formula; symmetry; theory; remark; ΔE_mix vs. C2/m SrMg4S5 and C2/m SrMg4O5 [meV atom⁻¹]
SrMg4S3O2; Cm; LDA; doubtful: it includes the strain energy of another functional's geometry; 123.6